Calculated properties

delafossite ScCuO2 (R-3m) (temperature: 300, bands: hse06, carriers: holes, doping: 19) was studied in r²SCAN's bands fitted to HSE06's (with spin-orbit coupling), where its band gap of the bands used, in HSE06 with spin-orbit coupling equals 3.62 eV.
Within r2SCAN, BiCdO2I (I4mm) is found to have a holes' distance to the next band at their edge of 0.53 eV, an electrons' least distance to the next band, among the states near their edge of 1.83 eV and a holes' least distance to the next band, among the states near their edge of 0.24 eV.